Calculated properties

Sc₃RuZn₂ (P4/mmm) by r²SCAN => states at the Fermi level 0.60 per eV per atom
Pd₂Ag₅Au₅ (C2/m) by r²SCAN => states at the Fermi level 0.25 per eV per atom
TaFe₆Al₅ (P2/m) by r²SCAN => states at the Fermi level 0.51 per eV per atom
CuAg₄ (I4/mmm) by r²SCAN => states at the Fermi level 0.26 per eV per atom
Cu₅Se₂S₂ (Cm) by r²SCAN => states at the Fermi level 0.67 per eV per atom
YMg2CBi (P4/mmm) by r²SCAN => states at the Fermi level 0.094 per eV per atom
ZrCoZn₄ (Pmma) by r²SCAN => states at the Fermi level 0.39 per eV per atom
Pt₂GaSb (P6̄m2) by r²SCAN => states at the Fermi level 0.36 per eV per atom
Y₄Zn₂In₅ (P2/m) by r²SCAN => states at the Fermi level 0.62 per eV per atom
VCu (P2₁/m) by r²SCAN => states at the Fermi level 0.51 per eV per atom
Li₄Ba (P6₃/mmc) by r²SCAN => states at the Fermi level 0.62 per eV per atom
ZnGa₅Bi (P4/mmm) by r²SCAN => states at the Fermi level 0.37 per eV per atom
Fe3N2 (Pbcm) by r²SCAN => states at the Fermi level 0.27 per eV per atom
Zr₂Cu₂Si₂AsP (P4mm) by r²SCAN => states at the Fermi level 0.15 per eV per atom
SrGa₂As₂ (R3̄m) by r2SCAN+rVV10 => states at the Fermi level 0.001 per eV per atom
Pt6CuZn10 (P-31m) by r²SCAN => states at the Fermi level 0.29 per eV per atom
Mg₅Ni₆In (Cmmm) by r²SCAN => states at the Fermi level 0.34 per eV per atom
Ni₃RhSe₄ (P4̄3m) by r²SCAN => states at the Fermi level 0.75 per eV per atom
GdYPt4Sn2 (P-6m2) by r²SCAN => states at the Fermi level 0.43 per eV per atom
Ca₂Ag₃Ga₄Al (P4̄m2) by r²SCAN => states at the Fermi level 0.41 per eV per atom
Sr₂Pd₅Ge₄ (Cmce) by r²SCAN => states at the Fermi level 0.40 per eV per atom
AgAu₂In₂ (P4/mbm) by r²SCAN => states at the Fermi level 0.30 per eV per atom
Zr4GaGe (P4/mcc) by r²SCAN => states at the Fermi level 0.74 per eV per atom
rock-salt gadolinium monosulfide by r²SCAN => states at the Fermi level 0.45 per eV per atom
Nb₂PdSi₂ (C2/m) by r²SCAN => states at the Fermi level 0.20 per eV per atom
CsKHg2Sb2 (P-3m1) by r2SCAN+rVV10 => states at the Fermi level 0.029 per eV per atom
NiIrGa (Cm) by r²SCAN => states at the Fermi level 0.49 per eV per atom
LiNbOsAl (F4̄3m) by r²SCAN => states at the Fermi level 0.68 per eV per atom
WPt₉Ga₂ (P4/mmm) by r²SCAN => states at the Fermi level 0.48 per eV per atom
Hf₄IrSi (P4/mcc) by r²SCAN => states at the Fermi level 1.09 per eV per atom
PdAuTe₄ (P2/m) by r2SCAN+rVV10 => states at the Fermi level 0.49 per eV per atom
NbPtCuZn (F-43m) by r²SCAN => states at the Fermi level 0.21 per eV per atom